Simulation summary

## A15 V3Al, neutral vacancy on the aluminum sublattice (v(Al)), Al-rich
DFT (r2SCAN) results
remark: ends as V on Al's site beside a vacancy of V
unrelaxed E_form: 3.76 eV
change in total magnetization: 0.1 Bohr magnetons

## Mg2SnGeN4 [Pmn21], neutral Mg vacancy, Mg-rich
DFT (r2SCAN) results
unrelaxed E_form: 7.36 eV
change in total magnetization: 2 Bohr magnetons

## Co6Al5Ge (cobalt aluminum germanide) [Cmmm], neutral vacancy on the germanium sublattice (V(Ge)), Ge-rich
DFT (r2SCAN) results
remark: ends as Co on Ge's site beside a vacancy of Co
unrelaxed E_form: 3.01 eV
change in total magnetization: 2.1 Bohr magnetons

## strontium gallate [P21/c], neutral vacancy on the oxygen sublattice (V(O)), site 4e at 0.26 0.59 0.54, O-rich
DFT (r2SCAN) results
unrelaxed E_form: 4.86 eV
change in total magnetization: 0.0 Bohr magnetons

## Nb2CrB2 (niobium chromium boride) [P4/mbm], neutral vacancy on the niobium sublattice (V(Nb)), Nb-rich
DFT (r2SCAN) results
unrelaxed E_form: 5.63 eV

## InSiTe3 [P-31m], neutral vacancy on the silicon sublattice (V(Si)), Si-rich
r2SCAN+rVV10 results
unrelaxed E_form: 3.58 eV
change in total magnetization: 0.0 Bohr magnetons

## LaYCu2O2Te2 [P4mm], neutral vacancy on the tellurium sublattice (V(Te)), site 1a at 0 0 0.44, Te-rich
DFT (r2SCAN) results
unrelaxed E_form: 3.20 eV
change in total magnetization: 0.0 Bohr magnetons

## In4GeSb2Te [I-42m], neutral vacancy on the indium sublattice (V(In)), In-rich
r2SCAN+rVV10 results
unrelaxed E_form: 3.13 eV

## Mn-Fe-Co compound MnFe3Co4 [Im-3m], neutral vacancy on the manganese sublattice (V(Mn)), Mn-rich
DFT (r2SCAN) results
remark: ends as Co on Mn's site beside a vacancy of Co
unrelaxed E_form: 3.68 eV
change in total magnetization: -1.7 Bohr magnetons

## orthorhombic nickel monogermanide [Pnma], neutral vacancy on the germanium sublattice (V(Ge)), Ge-rich
DFT (r2SCAN) results
unrelaxed E_form: 2.03 eV
change in total magnetization: 0.0 Bohr magnetons

## cementite-type Cr3C, neutral vacancy on the chromium sublattice (V(Cr)), site 8d at 0.18 0.06 0.66, Cr-rich
DFT (r2SCAN) results
unrelaxed E_form: 2.07 eV
change in total magnetization: 1.3 Bohr magnetons

## copper germanium telluride [Imm2], neutral vacancy on the tellurium sublattice (V(Te)), site 2b at 0 0.5 0.24, Te-rich
r2SCAN+rVV10 results
unrelaxed E_form: 2.56 eV
change in total magnetization: 0.0 Bohr magnetons

## LaCrSe3 (lanthanum chromium selenide) [Pnma], neutral vacancy on the selenium sublattice (V(Se)), site 4c at 0.49 0.25 0.11, Se-rich
DFT (r2SCAN) results
unrelaxed E_form: 2.94 eV
change in total magnetization: 2 Bohr magnetons

## AlB2-type chromium diboride, neutral vacancy on the chromium sublattice (V(Cr)), Cr-rich
DFT (r2SCAN) results
unrelaxed E_form: 1.56 eV
change in total magnetization: 1 Bohr magnetons

## lammerite (cupric arsenate), neutral vacancy on the arsenic sublattice (V(As)), As-rich
DFT (r2SCAN) results
unrelaxed E_form: 11.17 eV
change in total magnetization: 1 Bohr magnetons

## In4Se3 [Pnnm], neutral In vacancy, site 4g at 0.1 0.43 0, In-rich
r2SCAN+rVV10 results
unrelaxed E_form: 0.78 eV